Computed values

Q: What does r2SCAN meta-GGA give for CoNi2Cu5 (space group C2/m)?
A: The unit cell volume is 178.9 Å³ and the number of formula units Z is 2.

Q: What does HSE06 hybrid DFT give for rocksalt HfN (space group #225)?
A: The unit cell volume is 92.39 Å³ and the number of atoms in the cell is 8.

Task: estimate the HSEsol result for In6O12W (space group #148).
Answer: unit cell volume (hexagonal axes, 57 atoms) 682.9 Å³

Task: estimate the PET-OMAD-S (machine-learned potential) result for Ir2Pd (space group #139).
Answer: unit cell volume 85.26 Å³ and number of formula units Z 2

Task: estimate the DFT (PBE) result for TaWMo2 (space group Fm-3m).
Answer: unit cell volume (16 atoms) 262.2 Å³ and volume per atom 16.39 Å³

Q: What does DFT (PBE) give for GeMgP2 (space group #33)?
A: The unit cell volume (16 atoms) is 362.5 Å³.

Q: What does HSE06+D3 give for Cl14Po3Zr3 (space group #3)?
A: The unit cell volume (Z = 1) is 568.2 Å³.

Q: What does SevenNet-l3i5+D3(BJ) (machine-learned potential) give for YNbO4 (space group Cmmm)?
A: The unit cell volume is 162.8 Å³, the number of formula units Z is 2 and the volume per atom is 13.57 Å³.